tetragonal SnTe3 (space group P4/mmm, #123) | PBEsol | unit cell volume: 124.8 Å³ | number of atoms in the cell: 4 | volume per atom: 31.20 Å³
zircon-type yttrium orthovanadate | TM | cell volume V (Z = 4): 320.6 Å³
cubic Ba2UCoO6 (space group Fm-3m, #225) | GAM | volume of the unit cell (40 atoms): 610.8 Å³
hexagonal Ga2TeSe (space group P-6m2, #187) | PET-OMAD-S+D3(BJ) (machine-learned potential) | cell volume V: 407.0 Å³ | number of formula units Z: 4 | volume per atom: 25.44 Å³
orthorhombic AgRuO3 (space group Pnma, #62) | r2SCAN | cell volume: 222.4 Å³ | number of formula units Z: 4
triclinic OsNb3Mo2Te8 (space group P1, #1) | r²SCAN+rVV10 | conventional cell volume (14 atoms): 369.9 Å³
trigonal Al3GaN4 (space group P3m1, #156) | SevenNet-l3i5+D3(BJ) (machine-learned potential) | conventional cell volume: 170.8 Å³ | number of formula units Z: 2
CsCrTe2O8 (space group P-3) | r2SCAN | unit cell volume (Z = 1): 216.4 Å³